* Ni10 Sc1 Y1 (#47): DFT-r2SCAN resistivity times mean free path along worst axis 12.8 ×10⁻¹⁶ Ω m², spin polarisation of current 13 %
* Ta4SnC2Se (P-6m2), +1.5% uniaxial strain along [1-100]: DFT-r2SCAN volume 15.4 Å³ per atom
* Ta2 Ti3 W1 (#38): vdW-DF3-opt2 (remark: doubtful: it includes the strain energy of another functional's geometry) formation energy 0.02 eV per atom
* Hf2Ni3CuAl2 (P3m1), (11-20) surface, 8.2 Å film: HSE12s work function 4.26 eV
* C2 N2 S2 Sr1 (#15): DFT-r2SCAN elastic constant (C11) 41.7 GPa, elastic constant (C12) 25.5 GPa, elastic constant (C13) 14.9 GPa, elastic constant (C22) 49.4 GPa, elastic constant (C23) 19.7 GPa, elastic constant (C33) 50.8 GPa
* C4H14Br4N2Pb (#2): r²SCAN+rVV10 hole density of states mass 0.58 m_e, effective density of valence states at 300 K 1.1e+19 per cm³, distance to the next valence band 0.73 eV
* Ca1 Si2 Y1 (#38): DFT-r2SCAN elastic constant (C11) 166 GPa, elastic constant (C12) 46.2 GPa, elastic constant (C13) 24.2 GPa, elastic constant (C22) 138 GPa, elastic constant (C23) 38.0 GPa, elastic constant (C33) 147 GPa
* SrGa2(SeO3)4 (P-1), no spin: DFT-HSE06 computed band gap 5.81 eV